Simulation summary

r2SCAN with HSE06 band edges gives an oxygen self-interstitial (O_i) in GeMgO3 ilmenite (under the most favorable growth conditions for the defect) (remark: further charges may be stable) a formation energy (EF = Eg/2) of 4.10 eV. r2SCAN with HSE06 band edges gives a silicon-on-boron substitution (Si_B) in BCuO2 (No. 122) (under the most favorable growth conditions for the defect) (remark: further charges may be stable) a formation energy (EF = Eg/2) of 1.73 eV. r2SCAN with HSE06 band edges gives a silver vacancy defect (Vac_Ag) in Ag2O3S (No. 14) (Wyckoff site 4e at 0.07, 0.02, 0.2, growth conditions giving the lowest defect formation energy) (remark: further charges may be stable) a formation energy (EF = Eg/2) of -0.19 eV. r2SCAN with HSE06 band edges predicts that Ba on K's site in K2Cd(SeO3)2 (R-3m) (in the growth that favours it most) (remark: further charges may be stable) has a formation energy (EF = Eg/2) of 0.83 eV. r2SCAN with HSE06 band edges predicts that a promethium-on-yttrium substitution (Pm_Y) in X2-O5SiY2 (No. 15) (at (0.04, 0.24, 0.47), Wyckoff 8f, defect E_form minimized over allowed chemical potentials) (remark: further charges may be stable) has a formation energy (EF = Eg/2) of -0.04 eV. r2SCAN with HSE06 band edges predicts that an oxygen self-interstitial (O_i) in α-quartz-type AsGaO4 (No. 152) (under the most favorable growth conditions for the defect) has a formation energy (EF = Eg/2) of 3.18 eV. r2SCAN+rVV10 with HSE06 band edges gives a sulfur vacancy defect (Vac_S) in KDyS2 (potassium dysprosium sulfide) (No. 166) (under the most favorable growth conditions for the defect) (remark: further charges may be stable) a formation energy (EF = Eg/2) of -0.14 eV. r2SCAN+rVV10 with HSE06 band edges gives a holmium-on-yttrium substitution (Ho_Y) in PSSe3Y (No. 2) (under the most favorable growth conditions for the defect) a formation energy (EF = Eg/2) of 0.04 eV. r2SCAN with HSE06 band edges gives Mg vacancy in Li2MgBr4 (Cmmm) (in the growth that favours it most) a formation energy (EF = Eg/2) of 0.81 eV. r2SCAN+rVV10 with HSE06 band edges predicts that selenium on the tellurium site (Se_Te) in Ba2GeSe2Te2 (No. 11) (Wyckoff site 2e at 0.61, 0.25, 0.4, growth conditions giving the lowest defect formation energy) has a formation energy (EF = Eg/2) of -0.03 eV. r2SCAN with HSE06 band edges predicts that carbon on the aluminum site (C_Al) in ScAl3C3 (scandium aluminum carbide) (No. 194) (position 2c, fractional coordinates 1/3, 2/3, 0.25, growth conditions minimizing the defect's E_f) (remark: further charges may be stable) has a formation energy (EF = Eg/2) of 3.46 eV. r2SCAN with HSE06 band edges predicts that a nitrogen-on-oxygen substitution (N_O) in CaO8Te3 (No. 15) (at (0.1, 0.09, 0.41), Wyckoff 8f, defect E_form minimized over allowed chemical potentials) has a formation energy (EF = Eg/2) of 3.68 eV.